Computed values

[r²SCAN] C4 Ga1 Sc8 in I4/m, No. 87: N(E_F) = 0.57 per eV per atom
[r²SCAN] Ag1 Au1 Hf1 In1 in F-43m, No. 216: N(E_F) = 0.31 per eV per atom
[r²SCAN] Ir1 Ni2 Zn1 in Cm, No. 8: N(E_F) = 0.76 per eV per atom
[r²SCAN] Al3 Cu1 Pt4 Sr2 in P-4m2, No. 115: N(E_F) = 0.40 per eV per atom